Computed values

Formula & Symmetry & Theory & Result \\
\hline
HfZrGe2O8 & P422, tetragonal & PET-OMat-S (machine-learned potential) & cell volume 126.0 Å³; number of formula units Z 1 \\
indium monophosphide (InP) & P4/nmm, tetragonal & DFT-PBEsol & cell volume 84.82 Å³; number of atoms in the cell 4 \\